According to DFT (r2SCAN), NiRhIn2 in #123 has a width of the energy range where the principal components of Re ε differ in sign of 0.00 eV and an average imaginary part of the interband relative permittivity (800–2500 nm) of 24. At the DFT (r2SCAN) level, PbC4NH5S2 in P-1 shows a single-crystal elastic constant C44 of 8.8 GPa, a single-crystal elastic constant C55 of 8.4 GPa, a single-crystal elastic constant C66 of 8.7 GPa, a single-crystal elastic constant C14 of -1.2 GPa, a single-crystal elastic constant C15 of -3.1 GPa and a single-crystal elastic constant C16 of -4.5 GPa. According to DFT (r2SCAN), Pd4SiAs in #62 has an atomic volume of 14.9 Å3/atom. According to PBE0, N on O's site next to Y on Hf's site in monoclinic HfO2 in P21/c (remark: the host may rearrange around N_O–Y_Hf(+2); the host may rearrange around N_O(+3)) has a binding energy of the complex for N_O³⁺ + Y_Hf⁻ → (N_O–Y_Hf)²⁺ (positive if bound) of 1.02 eV.